First-principles data

monoclinic Zn2CdRbCsO4 (space group Cm, no. 8) / DFT-LDA / electron effective mass 0.30 m_e
hexagonal Al2Ga6Zn (space group P-6m2, no. 187) / r2SCAN meta-GGA / unscreened plasma energy of free electrons 10.67 eV / least unscreened plasma energy over polarisations 10.61 eV / lowest plasmon 14.02 eV / plasmonic quality −ε1/ε2 at 633 nm 4.4 / sunlight absorbed by an opaque piece 5 % / daylight through a 10 nm film 9 %
MgTi(BO3)2 (space group R-3) / r2SCAN meta-GGA / magnetic moment 0.0 μB/atom
anti-Ruddlesden–Popper Ca4As2O, n-type carriers / r2SCAN + SOC / Seebeck coefficient at 900 K (doping 1e+18 per cm³) -519 μV/K / Seebeck coefficient at 900 K (doping 1e+19 per cm³) -323 μV/K / Seebeck coefficient at 900 K (doping 1e+20 per cm³) -149 μV/K
tetragonal Zn3ScY2 (space group P4/mmm, no. 123) / PET-OMAD-S (machine-learned potential) / lowest optical phonon at the zone centre (negative if imaginary) 85.95 cm⁻¹
monoclinic Os3Ru3W2 (space group Pm, no. 6), Mössbauer signal from 189Os nuclei / r2SCAN meta-GGA / mean isomer shift against a source of ¹⁸⁹Ir -1.00 mm/s
RbEuSiS4 (space group P212121) / r2SCAN+rVV10 / bulk over shear modulus 1.85 / longitudinal sound speed 3.41 km/s / transverse sound speed 1.91 km/s / mean sound speed 2.13 km/s / Debye temperature 214 K / minimum lattice thermal conductivity 0.46 W/(m K)
SnHf2SiO8 (space group C2/m) / DFT (PBEsol) / lowest optical phonon at the zone centre (negative if imaginary) 62.85 cm⁻¹ / mean electronic relative permittivity 4.552 / long-wavelength refractive index (mean over directions) 2.134
tetragonal GaInCu2Se4 (space group I-4, no. 82) / PET-OMAD-S (machine-learned potential) / formation energy -0.3 eV/atom
monoclinic InZnBa2N (space group P2_1/m, no. 11) / r2SCAN+rVV10 / states at the Fermi level per eV per atom of its element (Ba 5d) 0.32 / states at the Fermi level per eV per atom of its element (Zn 3d) 0.016 / states at the Fermi level per eV per atom of its element (In 5s) 0.031 / states at the Fermi level per eV per atom of its element (In 5p) 1.25 / states at the Fermi level per eV per atom of its element (N 2p) 0.18
orthorhombic rubidium metavanadate (space group Pbcm, no. 57), 300 K / r2SCAN meta-GGA / frequency below which heat is carried (90%) 790 cm-1
trigonal NiTlIO6 (space group P312, no. 149) / r2SCAN meta-GGA / mean Bader charge (Tl) 1.76 e / mean Bader charge (Ni) 1.36 e / mean Bader charge (I) 3.57 e / mean Bader charge (O) -1.11 e